Calculated properties

Calculations on La2Ga2Al (space group #127) with DFT-r2SCAN yield a unit cell volume (Z = 2) of 252.0 Å³ and a volume per atom of 25.20 Å³.
Calculations on CsCd4As3 (space group P4/mmm) with DFT-PBE yield a unit cell volume (8 atoms) of 231.7 Å³ and a volume per atom of 28.96 Å³.
With LDA+U, we obtain for NaInTiF6 (space group #149) (remark: doubtful: it relaxed to a cell whose proportions differ from the given one's by over 8%) a unit cell volume (9 atoms) of 140.5 Å³.
With WC, we obtain for Cs2Li4AsSb (space group #25) a unit cell volume of 230.2 Å³ and a number of atoms in the cell of 8.
Calculations on PbMgSn2Se4 (space group #65) with DFT-HSE06 yield a unit cell volume of 415.5 Å³ and a number of atoms in the cell of 16.
With DFT-PBE, we obtain for CsTlF3 (space group #221) a unit cell volume (Z = 1) of 109.5 Å³.
With HSE06+D3, we obtain for TiP2O6F2 (space group #147) a unit cell volume of 143.4 Å³ and a number of atoms in the cell of 11.
With MACE-MPA-0+D3(BJ) (machine-learned potential), we obtain for GaAlP2 (space group #31) a unit cell volume of 161.8 Å³ and a number of atoms in the cell of 8.
With DFT-PBEsol, we obtain for CsNaMg2As2 (space group P4mm) a unit cell volume of 169.9 Å³, a number of atoms in the cell of 6 and a volume per atom of 28.31 Å³.
With DFT-HSE06, we obtain for Tl4MgNb2O8 (space group #12) a unit cell volume of 1889 Å³ and a number of atoms in the cell of 90.
With DFT-PBEsol, we obtain for rock-salt InN (space group Fm-3m) a unit cell volume (Z = 4) of 100.4 Å³ and a volume per atom of 12.55 Å³.
Calculations on NaSn2 (space group #139) with DFT-PBE yield a unit cell volume (Z = 2) of 172.0 Å³.
With TM, we obtain for ZrV2B2 (space group I4/mmm) a unit cell volume of 115.6 Å³ and a number of atoms in the cell of 10.
With DFT (LDA), we obtain for Heusler MnCo2Si a unit cell volume (Z = 4) of 167.5 Å³.
With DFT-PBEsol, we obtain for In8AlGaP6Sb4 (space group #5) a unit cell volume of 1108 Å³, a number of atoms in the cell of 40 and a volume per atom of 27.70 Å³.
With vdW-DF-cx, we obtain for delafossite CuYO2 (space group #166) a unit cell volume (hexagonal axes) of 182.4 Å³, a number of formula units Z of 3 and a volume per atom of 15.20 Å³.
With DFT-r2SCAN, we obtain for YRu2P2 (space group #139) a unit cell volume of 155.5 Å³ and a number of atoms in the cell of 10.
With DFT-PBEsol, we obtain for InSn (space group #221) a unit cell volume (2 atoms) of 51.81 Å³.
Calculations on zinc-blende CdS (space group F-43m) with DFT-PBEsol yield a unit cell volume of 198.4 Å³, a number of atoms in the cell of 8 and a volume per atom of 24.81 Å³.
Calculations on Co4P6N12O (space group #217) with DFT-r2SCAN (remark: not the ground state) yield a unit cell volume (Z = 2) of 512.4 Å³.
With PET-OMat-S (machine-learned potential), we obtain for SrCaRh2Zn (space group Imm2) a unit cell volume of 219.2 Å³, a number of atoms in the cell of 10 and a volume per atom of 21.92 Å³.
Calculations on NbMo3B5 (space group #63) with DFT-r2SCAN yield a unit cell volume (36 atoms) of 357.5 Å³.
Calculations on LaIn3 (space group #221) with DFT-PBEsol yield a unit cell volume of 103.8 Å³ and a number of atoms in the cell of 4.
With PET-MAD-S 1.6+D3(BJ) (machine-learned potential), we obtain for CaICl (calcium chloride iodide) (space group #12) a unit cell volume (Z = 8) of 811.9 Å³.
With DFT-PBE, we obtain for KCr2O4 (space group #11) a unit cell volume (14 atoms) of 190.1 Å³.
Calculations on YAl3O6 (space group #148) with MACE-MPA-0 (machine-learned potential) yield a unit cell volume (hexagonal axes, Z = 3) of 322.6 Å³.
With DFT-PBEsol, we obtain for Pb5ZnSe6 (space group #12) a unit cell volume of 644.1 Å³ and a number of formula units Z of 2.
With MACE-MPA-0 (machine-learned potential), we obtain for Ti12FeCo3 (space group #12) a unit cell volume of 472.5 Å³, a number of atoms in the cell of 32 and a volume per atom of 14.76 Å³.
Calculations on Mg4Zn3O7 (space group R-3m) with DFT-PBE yield a unit cell volume (hexagonal axes, 42 atoms) of 413.8 Å³ and a volume per atom of 9.852 Å³.
Calculations on InCu (space group #194) with DFT-r2SCAN yield a unit cell volume (4 atoms) of 74.44 Å³.
With DFT-HSE06, we obtain for NaCuSb2 (space group Pna21) a unit cell volume (Z = 4) of 402.2 Å³ and a volume per atom of 25.14 Å³.
With r2SCAN+SOC, we obtain for Bi2Sn3P6 (space group #160) a unit cell volume (hexagonal axes, Z = 3) of 746.6 Å³.